Simulation summary

r2SCAN predicts that Ca2PdF6 (space group Cmce, no. 64) has a Ca-projected mean phonon frequency of 222 cm^-1, a Pd-projected mean phonon frequency of 193 cm^-1 and a F-projected mean phonon frequency of 288 cm^-1.